crystal; symmetry; functional; result
C11H7ClN4O; #2; r2SCAN+rVV10; "quadrupole coupling size (Cl) 68.5 MHz; highest NQR line (Cl) 34.4 MHz"
Na2BaAg2Sb2; #166; r2SCAN+rVV10; "quadrupole coupling size (Ba) 0.638 MHz; highest NQR line (Ba) 0.319 MHz; field gradient Vzz (Ag) 16.3 ×10²¹ V/m²; field gradient's asymmetry (Ag) 0.00; field gradient Vzz (Sb) -10.0 ×10²¹ V/m²; field gradient's asymmetry (Sb) 0.00"
KV2TeO8; #12; r2SCAN; "quadrupole coupling size (V) 3.37 MHz; highest NQR line (V) 0.705 MHz; field gradient Vzz (Te) 3.48 ×10²¹ V/m²; field gradient's asymmetry (Te) 0.49"
CsLuFeSe3; #11; r2SCAN+rVV10; "quadrupole coupling size (Lu) 299 MHz; highest NQR line (Lu) 63.5 MHz; field gradient Vzz (Fe) -5.92 ×10²¹ V/m²; field gradient's asymmetry (Fe) 0.68"
Sc2TiZn; P4/mmm; r2SCAN; "quadrupole coupling size (Ti) 0.254 MHz; highest NQR line (Ti) 0.054 MHz; field gradient Vzz (Zn) -2.61 ×10²¹ V/m²; field gradient's asymmetry (Zn) 0.00; quadrupole coupling size (Zn) 7.69 MHz; highest NQR line (Zn) 2.31 MHz"
MgCo2Al; #123; r2SCAN; "quadrupole coupling size (Co) 24.1 MHz; highest NQR line (Co) 5.16 MHz; field gradient Vzz (Al) -0.43 ×10²¹ V/m²; field gradient's asymmetry (Al) 0.00; quadrupole coupling size (Al) 1.51 MHz; highest NQR line (Al) 0.454 MHz"
Rb4NaNp3O12; I4/mmm; r2SCAN+U; "quadrupole coupling size (Na) 0.203 MHz; highest NQR line (Na) 0.102 MHz"
Hf2ZrNiPd3As4; #6; r2SCAN; "quadrupole coupling size (Ni) 16.5 MHz; highest NQR line (Ni) 8.36 MHz"
BaMgAgBi2; #119; r2SCAN+rVV10; "quadrupole coupling size (Bi) 420 MHz; highest NQR line (Bi) 67.7 MHz"
SrLa2Co3O9; #15; r2SCAN+U; "quadrupole coupling size (La) 25.2 MHz; highest NQR line (La) 5.32 MHz"
PdInGa5; #123; r2SCAN; "quadrupole coupling size (In) 126 MHz; highest NQR line (In) 21.0 MHz"
NbCrSi; #62; r2SCAN; "quadrupole coupling size (Cr) 7.95 MHz; highest NQR line (Cr) 4.13 MHz; field gradient Vzz (Si) -0.70 ×10²¹ V/m²; field gradient's asymmetry (Si) 0.40"